First-principles data

Q: What does r²SCAN give for LaCo6Si6 (P6/mmm)?
A: The n(La 5d) per atom summed over filled states is 2.9, the centroid of the occupied La 5d PDOS (E_F = 0) is -4.17 eV, the n(La 4f) per atom summed over filled states is 0.3, the centroid of the occupied La 4f PDOS (E_F = 0) is -2.40 eV, the n(Co 3d) per atom summed over filled states is 8.0 and the centroid of the occupied Co 3d PDOS (E_F = 0) is -1.89 eV.

Task: estimate the r²SCAN result for Ca2FeIr4Si3 (P-4m2).
Answer: n(Fe 3d) per atom summed over filled states 6.6, centroid of the occupied Fe 3d PDOS (E_F = 0) -3.53 eV, n(Ir 5d) per atom summed over filled states 8.3, centroid of the occupied Ir 5d PDOS (E_F = 0) -3.34 eV, n(Si 3p) per atom summed over filled states 3.0 and centroid of the occupied Si 3p PDOS (E_F = 0) -4.27 eV